CoTbSi3 [I4mm, no. 107], electrons; r²SCAN + spin-orbit coupling (remark: The undoped crystal's own electrons and holes change the coefficient by 10 μV/K or more up to 10²¹ per cm³ at 300 K, up to 10²¹ at 600 K and up to 10²¹ at 900 K, and the second set's often at heavier doping and lower temperature too. Those values, of which some even have their sign reversed, hang on the overlap, and on giving electrons and holes the same relaxation time); maximum PF/τ at 300 K 0.055 ×10¹⁰ W/(m K² s); maximum PF/τ at 600 K 0.20 ×10¹⁰ W/(m K² s); maximum PF/τ at 900 K 0.36 ×10¹⁰ W/(m K² s)
half-Heusler SnNiTi, electrons; HSE06 + spin-orbit coupling; maximum PF/τ at 300 K 13 ×10¹⁰ W/(m K² s); maximum PF/τ at 600 K 34 ×10¹⁰ W/(m K² s); maximum PF/τ at 900 K 60 ×10¹⁰ W/(m K² s)
Al2CaGe2 [P-3m1, no. 164], electrons; HSE06 + spin-orbit coupling; peak τ-scaled power factor σS²/τ at 600 K under the constraint abs(S) ≥ 100 μV K⁻¹ 37 ×10¹⁰ W/(m K² s); peak τ-scaled power factor σS²/τ at 900 K under the constraint abs(S) ≥ 100 μV K⁻¹ 70 ×10¹⁰ W/(m K² s)
CsYCdSe3 [Cmcm], electrons; r²SCAN + spin-orbit coupling; maximum PF/τ at 300 K 9.6 ×10¹⁰ W/(m K² s); maximum PF/τ at 600 K 26 ×10¹⁰ W/(m K² s); maximum PF/τ at 900 K 41 ×10¹⁰ W/(m K² s)
PtS [P4_2/m, no. 84], electrons; r²SCAN + spin-orbit coupling (remark: The undoped crystal's own electrons and holes change the coefficient by 10 μV/K or more up to 10¹⁹ per cm³ at 600 K and up to 10²⁰ at 900 K, and the second set's often at heavier doping and lower temperature too. Those values hang on the gap, and on giving electrons and holes the same relaxation time. r2SCAN usually makes a gap too narrow. HSE06 gives these bands a gap of 1.19 eV); maximum PF/τ at 300 K 6.7 ×10¹⁰ W/(m K² s); maximum PF/τ at 600 K 21 ×10¹⁰ W/(m K² s); maximum PF/τ at 900 K 36 ×10¹⁰ W/(m K² s)
LaCuW2O8 [P-1], holes; HSE06 + spin-orbit coupling; maximum PF/τ at 300 K 7.8 ×10¹⁰ W/(m K² s); maximum PF/τ at 600 K 11 ×10¹⁰ W/(m K² s); maximum PF/τ at 900 K 11 ×10¹⁰ W/(m K² s)
AlSr2O3F [P4/nmm, no. 129], electrons; HSE06 + spin-orbit coupling; maximum PF/τ at 300 K 2.9 ×10¹⁰ W/(m K² s); maximum PF/τ at 600 K 7.5 ×10¹⁰ W/(m K² s); maximum PF/τ at 900 K 15 ×10¹⁰ W/(m K² s)
BaTe3O8 [C2/c, no. 15], electrons; HSE06 + spin-orbit coupling; maximum PF/τ at 300 K 14 ×10¹⁰ W/(m K² s); maximum PF/τ at 600 K 29 ×10¹⁰ W/(m K² s); maximum PF/τ at 900 K 39 ×10¹⁰ W/(m K² s)
Bi2Ca2O2S3 [C2/m, no. 12], holes; r²SCAN + spin-orbit coupling; maximum PF/τ at 300 K 5.1 ×10¹⁰ W/(m K² s); maximum PF/τ at 600 K 16 ×10¹⁰ W/(m K² s); maximum PF/τ at 900 K 27 ×10¹⁰ W/(m K² s)
NaRbS [P4/nmm, no. 129], holes; HSE06 + spin-orbit coupling; maximum PF/τ at 300 K 8.7 ×10¹⁰ W/(m K² s); maximum PF/τ at 600 K 24 ×10¹⁰ W/(m K² s); maximum PF/τ at 900 K 34 ×10¹⁰ W/(m K² s)
HgCu2SiS4 [Pmn2_1, no. 31], holes; r²SCAN + spin-orbit coupling (remark: The undoped crystal's own electrons and holes change the coefficient by 10 μV/K or more up to 10¹⁸ per cm³ at 600 K and up to 10¹⁹ at 900 K, and the second set's often at heavier doping and lower temperature too. Those values, of which some even have their sign reversed, hang on the gap, and on giving electrons and holes the same relaxation time. r2SCAN usually makes a gap too narrow. HSE06 gives these bands a gap of 1.64 eV); maximum PF/τ at 300 K 10 ×10¹⁰ W/(m K² s); maximum PF/τ at 600 K 31 ×10¹⁰ W/(m K² s); maximum PF/τ at 900 K 45 ×10¹⁰ W/(m K² s)
ordered HgTe0.75S0.25 [P-4m2, no. 115], electrons; r²SCAN + spin-orbit coupling (remark: The undoped crystal's own electrons and holes change the coefficient by 10 μV/K or more up to 10¹⁸ per cm³ at 300 K, up to 10¹⁹ at 600 K and up to 10¹⁹ at 900 K, and the second set's often at heavier doping and lower temperature too. Those values hang on the gap, and on giving electrons and holes the same relaxation time. r2SCAN usually makes a gap too narrow); maximum PF/τ at 300 K 1.4 ×10¹⁰ W/(m K² s); maximum PF/τ at 600 K 3.8 ×10¹⁰ W/(m K² s); maximum PF/τ at 900 K 11 ×10¹⁰ W/(m K² s)
Ga2Ca3N4 [C2/c, no. 15], holes; r²SCAN + spin-orbit coupling; maximum PF/τ at 300 K 5.0 ×10¹⁰ W/(m K² s); maximum PF/τ at 600 K 18 ×10¹⁰ W/(m K² s); maximum PF/τ at 900 K 30 ×10¹⁰ W/(m K² s)
ZnCaBaSb2 [Cmc2_1, no. 36], holes; HSE06 + spin-orbit coupling; maximum PF/τ at 300 K 3.4 ×10¹⁰ W/(m K² s); maximum PF/τ at 600 K 11 ×10¹⁰ W/(m K² s); maximum PF/τ at 900 K 21 ×10¹⁰ W/(m K² s)
InBiBa2S5 [Cmc2_1, no. 36], electrons; HSE06 + spin-orbit coupling; maximum PF/τ at 300 K 9.9 ×10¹⁰ W/(m K² s); maximum PF/τ at 600 K 19 ×10¹⁰ W/(m K² s); maximum PF/τ at 900 K 26 ×10¹⁰ W/(m K² s)
La2B4O9 [P-1, no. 2], holes; r²SCAN + spin-orbit coupling (remark: The holes are so heavy that they may hop rather than move in bands, which the calculation assumes); maximum PF/τ at 300 K 6.2 ×10¹⁰ W/(m K² s); maximum PF/τ at 600 K 5.9 ×10¹⁰ W/(m K² s); maximum PF/τ at 900 K 7.0 ×10¹⁰ W/(m K² s)